Simulation summary

Rb3CaPb2F9 [P-3m1] | r2SCAN meta-GGA | calculated E_g^dir 4.55 eV | bandgap calculated with spin–orbit coupling (SOC) 3.72 eV
face-centered cubic samarium metal | DFT (PBEsol) | energy to promote an f electron to empty band states (Hubbard-I limit) 5.3 eV
Fe2CrCSn [P4/mmm] | DFT-LDA (remark: doubtful: it includes the strain energy of another functional's geometry) | formation energy from the elements 0.1 eV/atom
NbPt2Be [P4/mmm] | r2SCAN meta-GGA | mean imaginary part of the interband dielectric function from 800 to 2500 nm 31
MgCuAl [Cmcm] | r2SCAN meta-GGA | zz component of the Mg electric-field-gradient tensor in its principal axis system -0.76 ×10²¹ V/m² | asymmetry parameter of the electric field gradient at Mg 0.25 | Mg quadrupolar coupling constant C_Q (absolute value) 3.63 MHz | highest nuclear quadrupole resonance frequency of magnesium 1.08 MHz | zz component of the Cu electric-field-gradient tensor in its principal axis system -1.03 ×10²¹ V/m² | asymmetry parameter of the electric field gradient at Cu 0.14
Mg6GaBi [Amm2] | r2SCAN meta-GGA | total DOS at the Fermi energy calculated with SOC 0.31 per eV per atom
TiTaMoRu3 [P3m1] | r2SCAN+SOC | formation energy from the elements -0.3 eV/atom
U6Co12Ge4C [Im-3m] | r2SCAN meta-GGA | U-projected spin moment magnitude from a calculation with spin-orbit coupling 1.35 Bohr magnetons | Co-projected spin moment magnitude from a calculation with spin-orbit coupling 1.26 Bohr magnetons | total spin magnetization with SOC 2.61 μB per formula unit
NbTa on amorphous Al2O3 | r2SCAN meta-GGA (remark: a learned potential made the glass; this method failed a lab check: effective work function on HfO₂) | effective work function of the metal on the dielectric 3.77 eV
(10-10) Fe7Co2 surface [P-3m1], 6.9 Å thin film | PBEsol+DMFT | largest lasting magnetic moment of any d shell in the paramagnetic regime 2.587 Bohr magnetons | largest instantaneous d-shell moment m_inst 2.792 Bohr magnetons
MnNi5Ge [P4/mmm] | r2SCAN meta-GGA | width of the hyperbolic region 0.00 eV | mean imaginary part of the interband dielectric function from 800 to 2500 nm 33
Na2U3Se8 [C2/m] | r2SCAN+rVV10 | nearest-neighbour bond length d(U–Se) 2.72 angstrom | nearest-neighbour bond length d(Na–Se) 2.96 angstrom